formula; space group; system; theory; remark; result
TlSbP2Se6; P21; Cl on Se's site, site 2a at 0.09 0.7 0.23, in the growth that favours it most; r2SCAN+rVV10 with HSE06 band edges; -; "formation energy at the VBM for charge state +1 -0.30 eV; formation energy at the VBM for charge state -1 1.95 eV"
tetragonal yttrium molybdate (Y2Mo3O12); P-421m; N incorporated on the O sublattice, crystallographic site 4e at (0.37, 0.87, 0.69), synthesis conditions most favoring the defect; r2SCAN with HSE06 band edges; -; "formation energy at the VBM for charge state +1 2.58 eV; formation energy at the VBM for charge state 0 3.52 eV; formation energy at the VBM for charge state -1 5.92 eV"
monoclinic lithium tantalum oxide (Li5TaO5); C2/m; Li-site vacancy, 2a position (0, 0, 0), optimal growth conditions for forming this defect; r2SCAN with HSE06 band edges; -; "formation energy at the VBM for charge state +2 1.04 eV; formation energy at the VBM for charge state 0 1.65 eV; formation energy at the VBM for charge state -1 3.09 eV"
tetragonal Al2CS; I-42d; Al-site vacancy, at the chemical potential limit most favorable to the defect; r2SCAN with HSE06 band edges; further charges may be stable; "formation energy at the VBM for charge state +3 2.40 eV; formation energy at the VBM for charge state +2 2.82 eV; formation energy at the VBM for charge state +1 3.83 eV; formation energy at the VBM for charge state 0 5.91 eV; formation energy at the VBM for charge state -1 6.22 eV; formation energy at the VBM for charge state -2 8.93 eV"